First-principles data

Compound; Symmetry; Functional; Result
Al4 Au1 Sr1; Cmcm, No. 63; r2SCAN; "ħω_p (intraband, unscreened) 4.76 eV; lowest unscreened intraband plasma energy over electric-field directions 3.41 eV; lowest volume plasmon energy E_p 13.51 eV; negative of the ratio of the real to the imaginary part of the permittivity at 633 nm 0.12; solar absorptance at zero transmittance 35 %; daylight transmission at 10 nm thickness 18 %"
Au2 Ba5 Ir1; C2/c, No. 15; r2SCAN; "Ba 5d PDOS at E_F (states/eV/Ba atom) 0.55; Ir 5d PDOS at E_F (states/eV/Ir atom) 0.11; Au 5d PDOS at E_F (states/eV/Au atom) 0.024"